[r2SCAN meta-GGA] IrSr2Ge (#38): formation energy = -0.5 eV per atom
[r2SCAN meta-GGA] Pd2MgY2 (#71): formation energy = -0.7 eV per atom
[r2SCAN+rVV10] V2AuTe6 (#12): formation energy = -0.3 eV per atom
[HSE06 hybrid DFT] CoZr4 (#72) (remark: doubtful: it includes the strain energy of another functional's geometry): formation energy = 0.0 eV per atom